| Formula | Symmetry | Theory | Remark | net magnetic moment per f.u. [Bohr magnetons] |
|---|---|---|---|---|
| CdNiPt3O8 | R-3m | r2SCAN+U | - | 0.00 |
| CoAu2CuSn2 | C2/m | DFT-r2SCAN | - | 0.00 |
| wurtzite-stannite SnHgAg2S4 | - | HSE06+D3 | - | 0.00 |
| K2(NH3)H2 | P-1 | DFT-PBE | - | 0.00 |
| ZrHf | P-6m2 | DFT-r2SCAN | - | 0.00 |
| Ni5Co | Cmmm | BEEF-vdW | - | 4.79 |
| Sc2Mo4Ni3C3 | C2/c | DFT-r2SCAN | - | 1.46 |
| Be2PdLi | F-43m | DFT-r2SCAN | - | 0.00 |
| In2EuAs2 | P6_3/mmc | revPBE+D3 | - | 7.0 |
| FeLi2O3 | C2 | r2SCAN+U | - | 0.00 |
| PtLa2 | Pnma | DFT-r2SCAN | - | 0.00 |
| RuO2 | Pa-3 | MS2 | - | 0.02 |
| Mg5Ni3Sb | C222 | DFT-PBE | - | 0.00 |
| Cr3Fe3Sn2 | P-6m2 | DFT-PBEsol | another spin order may be lower | 6.83 |
| Ga2Ba3O6 | I4/mmm | DFT-r2SCAN | - | 0.00 |
| HgTa2S4 | R-3m | DFT-r2SCAN | the magnetic order is undecided | 1.00 |
| PbAl2Mn2Si | P4mm | DFT (LDA) | another spin order may be lower | 2.72 |
| ZnEu2Ge2OS6 | P-42_1m | RPBE | in its own antiferromagnetic order | 0.00 |
| PtNiY | Imma | DFT-r2SCAN | - | 0.00 |
| Al3GaN4 | I-42m | DFT-r2SCAN | - | 0.00 |
| NbLiO2 | P-6m2 | DFT-r2SCAN | - | 0.00 |
| La3Se4 | I-43d | MS2 | - | 0.00 |
| Mg2BN2Br | C2/c | DFT-r2SCAN | - | 0.00 |
| ZnRh2V | Pmmm | DFT-r2SCAN | - | 0.00 |